First-principles data

crystal; symmetry; functional; remark; magnetic moment per formula unit [μB]
trigonal CoNiCu; P3m1, trigonal; r²SCAN; other calculations of this phase find no net moment; 2.48
hexagonal La2Be2GeSi; P63mc, hexagonal; r²SCAN; -; 1.24
cubic NaBF4; F-43m, cubic; PBE; -; 0.00
Mn3IrH; R-3m; r²SCAN; -; 0.00
cubic AlCo3; Pm-3m, cubic; PBE; -; 3.85
Sc2Ni2In; Cmmm; r²SCAN; -; 0.00
cubic KAg3TiS4; P-43m, cubic; r2SCAN+rVV10; -; 0.00
orthorhombic Cs2ThBi2; Ibam, orthorhombic; r2SCAN+rVV10; -; 0.00